Computed values

compound & space group & theory & 193 nm refractive index & k at 193 nm & measured \\
\hline
CdO & R3m & HSE06 & 1.830 & 0.611 & CdO (Fm-3m): refractive index 2.55 (at 589 nm) \\